According to r²SCAN+rVV10 shifted to the HSE06 gap, Ba6PdSe5 in #12 has a refractive index at 589 nm (nearly perpendicular to the bc plane) of 2.88, a refractive index at 589 nm (along b) of 2.90 and a refractive index at 589 nm (at 7° from c) of 2.91. According to r²SCAN+rVV10 shifted to the HSE06 gap, Ge2Sb2Se5 in #164 has a refractive index at 589 nm (across c) of 5.11 and a refractive index at 589 nm (along c) of 6.85. At the r²SCAN shifted to the HSE06 gap level, In2IrO6 in P42/mnm shows a refractive index at 589 nm (across c) of 2.24 and a refractive index at 589 nm (along c) of 2.38. According to r²SCAN shifted to the HSE06 gap, CaTe3O8 in C2/c has a refractive index at 589 nm (along b) of 2.09, a refractive index at 589 nm (at 22° from c) of 2.14 and a refractive index at 589 nm (at 47° from a) of 2.27. Experimentally, it has a refractive index of 2.095 (carlfriesite, single crystal, at 589 nm). According to r²SCAN+rVV10 shifted to the HSE06 gap, Ag3At2Cl in #44 has a refractive index at 589 nm (along a) of 2.79, a refractive index at 589 nm (along b) of 2.84 and a refractive index at 589 nm (along c) of 2.67. At the r²SCAN+rVV10 shifted to the HSE06 gap level, Cu2TeBr6 in R-3 shows a refractive index at 589 nm (across c) of 3.32 and a refractive index at 589 nm (along c) of 2.73. According to r²SCAN+rVV10 shifted to the HSE06 gap, Na4PbSi2Te6 in #5 has a refractive index at 589 nm (perpendicular to the ab plane) of 2.89, a refractive index at 589 nm (along b) of 3.17 and a refractive index at 589 nm (along a) of 3.18. At the r²SCAN+U shifted to the HSE06 gap level, Bi2NiTiO6 in #14 shows a refractive index at 589 nm (along b) of 2.65, a refractive index at 589 nm (perpendicular to the ab plane) of 2.66 and a refractive index at 589 nm (along a) of 2.70. According to r²SCAN+U shifted to the HSE06 gap, Li2PbUBr8 in #2 has a refractive index at 589 nm (at 36° from b) of 1.86, a refractive index at 589 nm (at 19° from c) of 1.95 and a refractive index at 589 nm (at 42° from a) of 1.96. According to r²SCAN+rVV10 shifted to the HSE06 gap, Tl3GdI6 in #5 has a refractive index at 589 nm (at 35° from c) of 2.11, a refractive index at 589 nm (at 12° from a) of 2.18 and a refractive index at 589 nm (along b) of 2.20. At the r²SCAN shifted to the HSE06 gap level, Cu3OF5 in #2 shows a refractive index at 589 nm (at 47° from b) of 2.16, a refractive index at 589 nm (at 25° from a) of 2.90 and a refractive index at 589 nm (at 38° from c) of 3.56. At the r²SCAN shifted to the HSE06 gap level, Zn2AlCr3S8 in #166 shows a refractive index at 589 nm (across c) of 2.92 and a refractive index at 589 nm (along c) of 2.91. According to r²SCAN+rVV10 shifted to the HSE06 gap, NaCaPuCl6 in #163 has a refractive index at 589 nm (across c) of 1.68 and a refractive index at 589 nm (along c) of 1.64. According to r²SCAN+rVV10 shifted to the HSE06 gap, Cs2LaPuSe4 in #10 has a refractive index at 589 nm (nearly perpendicular to the ab plane) of 2.21, a refractive index at 589 nm (at 3° from a) of 2.37 and a refractive index at 589 nm (along b) of 2.41. At the r²SCAN shifted to the HSE06 gap + SOC level, NaBiCd2O4 in I-4m2 shows a refractive index at 589 nm (across c) of 2.61 and a refractive index at 589 nm (along c) of 2.80. According to r²SCAN+rVV10 shifted to the HSE06 gap, Tl2SnTeO6 in #163 has a refractive index at 589 nm (across c) of 2.20 and a refractive index at 589 nm (along c) of 2.15. At the r²SCAN+rVV10 shifted to the HSE06 gap level, RbPuTe4 in P4/nbm shows a refractive index at 589 nm (across c) of 3.92 and a refractive index at 589 nm (along c) of 2.63. According to r²SCAN shifted to the HSE06 gap, Ba3CaLa2Cu6O13 in #8 has a refractive index at 589 nm (along c) of 2.26, a refractive index at 589 nm (along a) of 2.68 and a refractive index at 589 nm (along b) of 3.02. According to r²SCAN shifted to the HSE06 gap, Sb2(HPO3)3 in #2 has a refractive index at 589 nm (at 30° from a) of 1.72, a refractive index at 589 nm (at 46° from c) of 1.78 and a refractive index at 589 nm (at 40° from b) of 1.80. At the r²SCAN+rVV10 shifted to the HSE06 gap level, LaCuTe2 in P21/c shows a refractive index at 589 nm (along b) of 3.48, a refractive index at 589 nm (perpendicular to the bc plane) of 3.50 and a refractive index at 589 nm (along c) of 4.24. At the r²SCAN+rVV10 shifted to the HSE06 gap level, C16H14IN5 in #4 shows a refractive index at 589 nm (at 33° from c) of 1.71, a refractive index at 589 nm (at 20° from a) of 1.83 and a refractive index at 589 nm (along b) of 1.90. At the r²SCAN+rVV10 shifted to the HSE06 gap level, KAuNpSe3 in #63 shows a refractive index at 589 nm (along a) of 3.39, a refractive index at 589 nm (along b) of 2.74 and a refractive index at 589 nm (along c) of 3.48. At the r²SCAN+rVV10 shifted to the HSE06 gap level, C21H30AuF6Sb in #146 shows a refractive index at 589 nm (across c) of 1.75 and a refractive index at 589 nm (along c) of 1.64. At the r²SCAN+rVV10 shifted to the HSE06 gap level, SrInP in #156 shows a refractive index at 589 nm (across c) of 4.26 and a refractive index at 589 nm (along c) of 4.21.